Computed values

Within HSE06, K3As2Br6Cl3 [P-3m1] is found to have a computed smallest direct band-gap energy E_g,dir of 2.63 eV and a computed E_g (with SOC) of 2.57 eV.